crystal, space group, system, method, remark, result
ordered PdTe0.5Se1.5, "P21, #4", "two-dimensional crystal, 2L", r2SCAN, doubtful: it includes the strain energy of another functional's geometry, energy of cleavage -0.05 J/m^2
NaInSnTe4, "I-4, #82", -, r2SCAN+rVV10, -, volume per atom 38.1 Å³/atom